Simulation summary

crystal  symmetry  case  method  result  observed
NdZnSbO  P4/nmm  -  DFT (r2SCAN)  mean force-constant self-term for Nd 164 N/m; mean force-constant self-term for Zn 65 N/m; mean force-constant self-term for Sb 105 N/m; mean force-constant self-term for O 141 N/m  -
Cs2(HTe)(SeH)  Pm  -  r2SCAN+rVV10  electron effective mass for density of states calculations 0.87 m_0; effective density of states in the conduction band at 300 K 2.1e+19 cm⁻³; CB1–CB2 separation 0.36 eV; hole effective mass mh* 1.3 m_0; hole density-of-states effective mass 1.8 m_0; effective DOS Nv (T = 300 K) 5.9e+19 cm⁻³  -
KNiO2  P-1  -  DFT (r2SCAN)  magnetization M 0.0 μB/atom  -
AgBO2  Cc  -  DFT (r2SCAN)  ΔHf -1.6 eV/atom  -
Ba2HgO3  R-3m  -  DFT (r2SCAN)  atomic volume 23 Å^3/atom  -
CdBeTe2  Cm  600 K  r2SCAN+rVV10  phonon thermal conductivity along the a axis 2.1 W m-1 K-1; κph ∥ b 3.0 W m-1 K-1; c-axis lattice thermal conductivity 2.6 W m-1 K-1  -
Cr2FeIr9  P4/mmm  -  r2SCAN + spin-orbit coupling  magnetocrystalline anisotropy energy per unit volume 3.34 MJ/m³; magnetic anisotropy ΔE 1.1 meV per magnetic atom; anisotropy field 21 T; magnetic hardness parameter κ 5.02; upper limit of the energy product 33 kJ/m³; magnetization due to electron spin 0.41 T  -
CsCuCdS2  Cmme  -  TPSS  calculated min. direct gap 2.329 eV  -
CaMg2FeH8  P-3m1  -  DFT (r2SCAN)  Ca-site Vzz -2.44 ×10²¹ V/m²; asymmetry parameter of the electric field gradient at Ca 0.00; magnitude of the Ca quadrupole coupling constant 2.41 MHz; highest-frequency Ca NQR line 0.516 MHz; Mg-site Vzz -0.55 ×10²¹ V/m²; asymmetry parameter of the electric field gradient at Mg 0.00  -
K2SrP4O12  I-4  N_{O} defect, 8g site at (0.05, 0.8, 0.57)  r2SCAN with HSE06 band edges  ε(+1/0) − Ev 0.58 eV; donor ionization energy (+1/0) 7.07 eV; acceptor ionization energy (0/-1) 2.86 eV; Ec − ε(0/-1) 4.78 eV  -
Hf5ZrS3  R3  -  DFT (LDA)  calculated band gap Eg 0.0 eV  -
Ga2Te3  Cc  -  r2SCAN+rVV10  11 component of the elastic stiffness tensor in Voigt notation 62.6 GPa; 12 component of the elastic stiffness tensor in Voigt notation 18.5 GPa; 13 component of the elastic stiffness tensor in Voigt notation 13.4 GPa; 22 component of the elastic stiffness tensor in Voigt notation 53.2 GPa; 23 component of the elastic stiffness tensor in Voigt notation 12.1 GPa; 33 component of the elastic stiffness tensor in Voigt notation 76.1 GPa  -
RbKCdI4  P2_1/m  -  r2SCAN+rVV10  Rb-site Vzz -1.41 ×10²¹ V/m²; asymmetry parameter of the electric field gradient at Rb 0.02; magnitude of the Rb quadrupole coupling constant 4.54 MHz; highest-frequency Rb NQR line 2.27 MHz; K-site Vzz 0.71 ×10²¹ V/m²; asymmetry parameter of the electric field gradient at K 0.90  -
In2PSb  P21/m  (001) surface, 10.8 Å film  hybrid DFT (HSE06)  mean density of states in a window of roughly ±0.2 eV centred on EF 0.315 states/eV per atom  -
NiRuGaAl  Pmmm  -  DFT (r2SCAN)  Ni-site Vzz 0.70 ×10²¹ V/m²; asymmetry parameter of the electric field gradient at Ni 0.65; magnitude of the Ni quadrupole coupling constant 2.75 MHz; highest-frequency Ni NQR line 1.47 MHz; Ru-site Vzz 1.44 ×10²¹ V/m²; asymmetry parameter of the electric field gradient at Ru 0.38  -
rock-salt CsH  Fm-3m  -  r2SCAN+rVV10  distance to the convex hull 6 meV per atom; cohesive energy 1.85 eV/atom; crystal density 3.58 g/cm^3  cohesive energy 1.78 eV per atom, density 3.4 g/cm³ (B1)
BaCa2Zn  P4/mmm  -  DFT-PBEsol  elastic modulus C13 11.71 GPa; elastic modulus C33 34.23 GPa; elastic modulus C44 12.03 GPa; polarization-averaged intraband plasma energy 3.112 eV; unscreened plasma energy in the basal plane 3.310 eV; c-axis unscreened plasma energy 2.675 eV  -
ZnCrP2O7  P2_1/c  -  r2SCAN+U  atomic volume 12 Å^3/atom  -
C8H7N3O3S  P-1  -  r2SCAN+rVV10  valence-band separation Ev1 − Ev2 0.07 eV  -
TiNiIrSn  I-4m2  -  HISS  atomic volume 15 Å^3/atom  -
CrPt6Cu  P4/mmm  -  DFT (r2SCAN)  calculated band gap Eg 0.0 eV  -
Ca2Au3Zn4Al  P-4m2  -  DFT (r2SCAN)  interband contribution to ε2 at 3 eV 4.9; interband contribution to ε2 at 5 eV 5.6  -
ordered Mg0.4Cd0.6Te0.2S0.8  I-4m2  hole-type charge carriers  r2SCAN + spin-orbit coupling  Seebeck coefficient α for a doping density of 1e+18/cm³ at 300 K 584 uV/K; Seebeck coefficient α for a doping density of 1e+19/cm³ at 300 K 391 uV/K; Seebeck coefficient α for a doping density of 1e+20/cm³ at 300 K 224 uV/K; Seebeck coefficient α for a doping density of 1e+21/cm³ at 300 K 63 uV/K  -
MgPdPtZn  I-4m2  -  DFT (r2SCAN)  ħω_p 6.98 eV; Fermi velocity vF (rms) 11.8 ×10⁵ m/s; interconnect figure of merit ρλ 12.2 ×10⁻¹⁶ Ω m²; minimum plasma frequency 6.04 eV; largest principal plasma frequency 8.55 eV; electrical resistivity times electron mean free path (ρ·λ) for transport along the best axis 7.98 ×10⁻¹⁶ Ω m²  -